First-principles data

With r²SCAN, we obtain for ErNi9In2 [P4/mbm] an E above hull of 17 meV/atom, an electronic density of states at the Fermi level N(EF) of 0.77 per eV per atom, a bare Sommerfeld coefficient of 21.8 mJ/(mol K²), a volumetric mass density of 9.64 g/cc and a total magnetization excluding 4f moments of 0.00 μB per formula unit.
With PBEsol+DMFT, we obtain for Co₃GeNi₃Si₅ [Pmm2, #25] a linear specific heat coefficient γ of 32.44 mJ/(mol K²).
Calculations on WC-type niobium nitride (NbN) (at 2.5 GPa) with GGA-PBEsol yield a lowest zone-center optical phonon frequency (negative if imaginary) of 532.8 cm⁻¹, a direction-averaged CLTE at room temperature of 4.003 ppm/K, an α⊥c(300 K) of 4.208 ppm/K, a linear thermal expansivity along c at room temperature of 3.593 ppm/K, a mean Gruneisen parameter ⟨γ⟩ (300 K) of 1.471 and an isobaric heat capacity at room temperature of 36.38 J/(mol K). As measured, NbN (cubic, Fm-3m) at ambient pressure has a linear thermal expansion coefficient of 10.1 10⁻⁶/K (293 to 1273 K). As measured, NbN (fcc, Fm-3m) at ambient pressure has a linear thermal expansion coefficient of 10.1 10⁻⁶/K. As measured, NbN (phase not stated) at ambient pressure has a linear thermal expansion coefficient of 10.1 10⁻⁶/K (293 to 543 K) and a heat capacity of 38.99 J/(mol K) (298.15 K).
Calculations on AgScS2 [R3m] (element: Ag) with r²SCAN+rVV10, harmonic yield an upper-to-lower edge frequency ratio of the lowest phonon band gap (r2SCAN, 1 if no gap) of 1, a zero-point energy (r2SCAN) of 35.4 meV/atom, a harmonic vibrational entropy at 298 K from r2SCAN of 139.6 J/(mol K), a r2SCAN Ag-projected mean phonon frequency ⟨ω⟩ of 61 cm⁻¹, an average force constant of the Ag atoms from the r2SCAN meta-GGA of 46 N/m and a 1D u_rms(Ag) at 0 K (r2SCAN) of 0.0664 Å.